Calculated properties

| compound | space group | case | functional | result |
|---|---|---|---|---|
| HfAgGa2 | P4/mmm | on the lattice of NbAgGa2 | r²SCAN | mean distance to the nearest neighbour 2.801 Å; mean distance from the Hf site to its 12 nearest neighbours 2.842 Å |
| Sc4TiIr5 | #123 | (101) surface plane, 12.2 Å film | r²SCAN | mean distance to the nearest neighbour 2.638 Å; distance between the film's outermost nuclei 11.65 Å; shortest distance between two atoms 2.400 Å |
| IrPt8 | #139 | (110) surface plane, 11.7 Å film | r²SCAN | mean distance to the nearest neighbour 2.724 Å; distance between the film's outermost nuclei 9.698 Å; shortest distance between two atoms 2.695 Å |
| M'-yttrium orthotantalate | - | +1.2% shear strain between [010] and [001] | HSE06 | mean distance to the nearest neighbour 1.970 Å; shortest distance from Ta to its first shell of neighbours 1.864 Å; longest distance from Ta to its first shell of neighbours 2.198 Å |
| TaNb2W3Al2 | #5 | on the lattice of TaMo2W3Al2 | r²SCAN | mean distance to the nearest neighbour 2.567 Å; mean distance from the Nb site to its 14 nearest neighbours 2.908 Å |
| MgAu2Ga | #194 | (10-10) surface plane, 7.6 Å film | r²SCAN | mean distance to the nearest neighbour 2.645 Å; distance between the film's outermost nuclei 6.066 Å; shortest distance between two atoms 2.560 Å |
| NbTiZnIn | P4mm | on the lattice of HfTiZnIn | r²SCAN | mean distance to the nearest neighbour 2.842 Å; mean distance from the Nb site to its 12 nearest neighbours 2.976 Å |
| NbPt | #51 | +3% shear strain between [001] and [100] | r²SCAN | mean distance to the nearest neighbour 2.788 Å; shortest distance from Pt to its first shell of neighbours 2.788 Å; longest distance from Pt to its first shell of neighbours 2.936 Å |
| Ti2Nb3 | #166 | on the lattice of Ti2W3 | r²SCAN | mean distance to the nearest neighbour 2.667 Å; mean distance from the Nb site to its 8 nearest neighbours 2.745 Å |
| Sc2O3 | R-3 | on the lattice of In2O3 | r²SCAN | mean distance to the nearest neighbour 2.126 Å; mean distance from the Sc site to its 6 nearest neighbours 2.182 Å |
| Cu2TiTe3 | P21/m | sheet, 2 layers | r2SCAN+D3(BJ) | mean distance to the nearest neighbour 2.588 Å; height between the outermost atoms 10.48 Å; mean spacing of the layers 6.800 Å |
| Ta2SiC | #194 | on the lattice of Zr2SiC | r²SCAN | mean distance to the nearest neighbour 2.427 Å; mean distance from the Ta site to its 3 nearest neighbours 2.267 Å |